Simulation summary

| Crystal | Symmetry | System | measured | Theory | Remark | Result |
|---|---|---|---|---|---|---|
| C<sub>8</sub>H<sub>12</sub>O<sub>4</sub> | P-1, No. 2 | - | - | r2SCAN+rVV10 | - | number of electrons in occupied 2p states per C atom 2.7; barycentre of the filled part of the C 2p band referenced to the valence band edge E<sub>v</sub> -4.48 eV; number of electrons in occupied 1s states per H atom 0.6; barycentre of the filled part of the H 1s band referenced to the valence band edge E<sub>v</sub> -4.78 eV; number of electrons in occupied 2p states per O atom 4.6; barycentre of the filled part of the O 2p band referenced to the valence band edge E<sub>v</sub> -3.59 eV |
| Tl2PbZrSe4 | C2/c | - | - | HSE06 hybrid DFT | - | calculated band-gap energy 1.1 eV |
| Y2Bi4S9 | P-3c1 | - | - | r2SCAN+rVV10 | - | in-plane electron effective mass m*<sub>ab</sub> 2.6 m0; electron mass parallel to the c-axis 0.81 m0 |
| La<sub>2</sub>W<sub>2</sub>Si<sub>2</sub>C | C2/m, No. 12 | - | - | r2SCAN meta-GGA | - | ⟨V<sub>Bader</sub>⟩(La) 21.3 Å3; ⟨V<sub>Bader</sub>⟩(W) 18.7 Å3; ⟨V<sub>Bader</sub>⟩(Si) 21.1 Å3; ⟨V<sub>Bader</sub>⟩(C) 14.4 Å3 |
| ScZr<sub>5</sub>N<sub>6</sub> | C2/m, No. 12 | under an applied pressure of 4 GPa | - | DFT (PBEsol) | - | N(E) within ~0.4 eV of E<sub>F</sub> 0.280 states/eV per atom |
| CuSnSbS<sub>4</sub> | Imma, No. 74 | - | - | r2SCAN meta-GGA | - | optical absorption per unit volume of a small spherical particle in water between 400 and 700 nm 5.9 μm²/μm³; optical absorption per unit volume of a small spherical particle in water between 700 and 1350 nm 3.5 μm²/μm³ |
| CrB-type PrNi | - | - | formation enthalpy -56.2 kJ/mol (CrB type) | BEEF-vdW | - | enthalpy of formation -0.3 eV atom⁻¹ |
| Co<sub>2</sub>AlGe<sub>2</sub> | P-3m1, No. 164 | (0001)-plane biaxial strain: +2% | - | HSE06 hybrid DFT | - | V/N 13 A^3/atom |
| Ba2MgSO6 | Fm-3m | on the lattice of Sr2MgSO6 | - | DFT (PBEsol) | - | mean distance to the closest neighbouring atom 1.918 Å; average of the 12 shortest interatomic distances from the Ba site 2.663 Å |
| ordered MgTe<sub>0.75</sub>Se<sub>0.25</sub> | P-4m2, No. 115 | (2 0 1) face | - | r2SCAN meta-GGA | - | surface energy 0.5 J m-2 |
| ScAlF<sub>6</sub> | R-3, No. 148 | temperature: 300 | - | Boltzmann equation in PET-MAD, on a structure that the potential relaxed and DFT didn't | - | off-diagonal share of the lattice thermal conductivity at 300 K in an MLIP-based BTE calculation 8.20 %; proportion of heat-carrying phonon scattering due to 4-phonon interactions at 300 K (Peierls-Boltzmann equation, machine-learning force field) 14.5 %; thermal-conductivity-weighted median phonon mean free path at 300 K from the BTE with a machine-learning interatomic potential 5.3 nm; phonon thermal conductivity along a at 300 K from the BTE with MLIP force constants 4.75 W/m-K; lattice thermal conductivity κ<sub>b</sub> at 300 K from BTE calculations with an ML potential 4.75 W/m-K; lattice thermal conductivity along [001] at 300 K obtained by solving the BTE with MLIP force constants 6.13 W/m-K |
| Cs2InP | Amm2 | - | - | HSE06 hybrid DFT | - | calculated direct band gap 0.74 eV; calculated electronic band gap E<sub>g</sub> with SOC included 0.70 eV |
| 15R-zinc sulfide | - | calculated at 300 K | - | r2SCAN meta-GGA | - | 100 × F<sub>cubic</sub>/F<sub>harmonic</sub> at classical thermal displacements 21; four-phonon share of heat-carrying phonon scattering in per cent 21; percent of lattice heat conduction due to interband phonon tunneling 1 |
| Sr2PdPt3Ge4 | P-4m2 | - | - | r2SCAN meta-GGA | - | absolute value of eQV_zz/h at the palladium nucleus 102 MHz; frequency of the uppermost Pd NQR line 30.7 MHz |
| Ba<sub>3</sub>SrIr<sub>2</sub>O<sub>9</sub> | C2/c, No. 15 | - | - | r2SCAN meta-GGA | - | EFG tensor eigenvalue V<sub>zz</sub> for Sr 1.92 ×10²¹ V/m²; asymmetry parameter of the electric field gradient at Sr 0.85; absolute value of eQV_zz/h at the strontium nucleus 14.2 MHz; frequency of the uppermost Sr NQR line 2.22 MHz |
| C<sub>14</sub>H<sub>8</sub>N<sub>2</sub>S<sub>2</sub> | P2<sub>1</sub>/c, No. 14 | - | - | r2SCAN+rVV10 | - | number of electrons in occupied 2p states per C atom 2.8; barycentre of the filled part of the C 2p band referenced to the valence band edge E<sub>v</sub> -5.07 eV; number of electrons in occupied 1s states per H atom 0.7; barycentre of the filled part of the H 1s band referenced to the valence band edge E<sub>v</sub> -6.01 eV; number of electrons in occupied 2p states per N atom 3.5; barycentre of the filled part of the N 2p band referenced to the valence band edge E<sub>v</sub> -3.93 eV |
| TeS | P1, No. 1 | valence-band holes | - | HSE06 + spin-orbit coupling | - | maximum power factor divided by relaxation time at 300 K with a Seebeck coefficient magnitude of at least 100 μV/K 18 ×10¹⁰ W/(m K² s) |
| Na<sub>2</sub>TlPuBr<sub>8</sub> | P2/m, No. 10 | - | - | r2SCAN+rVV10 | - | conduction-band effective mass 0.68 m0 |
| Hg<sub>3</sub>BeTe<sub>4</sub> | I-42m, No. 121 | - | - | r2SCAN meta-GGA | - | rigidity modulus 18 GPa; Young's modulus 48 GPa |
| LaCrAl<sub>5</sub> | P4/mmm, No. 123 | - | - | r2SCAN meta-GGA | - | number of electrons in occupied 3p states per Al atom 2.0; occupied Al 3p band center relative to the Fermi level -2.84 eV |
| Ca<sub>2</sub>Ir<sub>6</sub>B | Fm-3m, No. 225 | - | - | r2SCAN meta-GGA | - | V/N 15 A^3/atom |
| Ba<sub>3</sub>BPO<sub>3</sub> | P6<sub>3</sub>/mmc, No. 194 | - | - | DFT (PBEsol) | doubtful: two programs disagree under PBEsol | c-axis component of the lattice thermal conductivity tensor at 300 K 1.355 W/m-K; κ<sub>l</sub>,avg (300 K, no isotope scattering) 1.609 W/m-K |
| CsSbTe2 | R3m | - | - | PET-MAD-S 1.6 (machine-learned potential) | - | polycrystalline shear modulus in the Voigt-Reuss-Hill approximation 12.37 GPa; Young's modulus (Voigt–Reuss–Hill average) 31.75 GPa; elastic stiffness constant C<sub>11</sub> 35.77 GPa; elastic stiffness constant C<sub>12</sub> 15.96 GPa; elastic stiffness constant C<sub>13</sub> 17.69 GPa; elastic stiffness constant C<sub>33</sub> 48.13 GPa |
| germanium | - | Bi<sub>Ge</sub>–Va<sub>Ge</sub> complex | - | r2SCAN meta-GGA | - | (2-/-) thermodynamic transition level above the valence band edge 0.24 eV |
| Zn<sub>2</sub>CoPoO<sub>6</sub> | C2/c, No. 15 | - | - | r2SCAN+U | - | E above hull 79 meV/atom; theoretical density 6.77 g/cm^3; formation energy E<sub>f</sub> calculated with spin–orbit coupling (SOC) -1.222 eV atom⁻¹ |
| R-3m RbTbS2(10-11) on Fm-3m Mg2Si(111), fit 3 | - | - | - | r2SCAN+rVV10 | - | interfacial work of separation 0.478 J m-2; minimum distance across the interface d<sub>min</sub> 2.50 Å; interface dipole (ID) -1.36 eV |
| orthorhombic LaRh(010)/chalcopyrite MgGeP<sub>2</sub>(110) stack | - | - | - | r2SCAN+rVV10 with HSE06 band edges | this method failed a lab check: a barrier's change between two metals on one substrate | electron barrier height 0.84 eV; hole barrier height 1.25 eV |
| ScAg<sub>2</sub> | I4/mmm, No. 139 | - | - | r2SCAN meta-GGA | - | Fermi-level DOS projected onto Sc 3d orbitals (per eV per Sc atom) 0.59; Fermi-level DOS projected onto Ag 4d orbitals (per eV per Ag atom) 0.022 |
| Mg<sub>3</sub>Cu<sub>2</sub>In<sub>2</sub> | R-3m, No. 166 | - | - | DFT (PBEsol) | - | V/N 19 A^3/atom |
| AuSb(PO<sub>4</sub>)<sub>2</sub> | C2/m, No. 12 | - | - | r2SCAN meta-GGA | - | E above hull 30 meV/atom; cohesion energy 4.71 eV atom⁻¹; theoretical density 4.69 g/cm^3; formation energy E<sub>f</sub> calculated with spin–orbit coupling (SOC) -1.742 eV atom⁻¹ |
| Nb<sub>3</sub>BeC | Cmcm, No. 63 | - | - | r2SCAN meta-GGA | - | V/N 14 A^3/atom |
| RuP | Pnma | at 12 GPa | - | r2SCAN meta-GGA | - | longest P–neighbour distance in the first coordination sphere 2.677 Å; volume change -5.076 % |